Calculated properties

Crystal, Space group, Method, Net magnetic moment [μB per formula unit]
Mo₃SeI₄, C2/m, r2SCAN, 0.00
MnBaC, P4/nmm, r2SCAN+rVV10, 0.00
HgK₂O₂, I4/mmm, r2SCAN+rVV10, 0.00
Ni₅Hf, P6/mmm, r2SCAN, 1.58
Ge₂SiO₇B, P1, r2SCAN+rVV10, 0.00
Mn3CoPd2As3, Amm2, r2SCAN, 11.08
BN, P63/mmc, HSE06+D3, 0.00
Au₅MoP₄, Cmc2₁, r2SCAN+rVV10, 0.00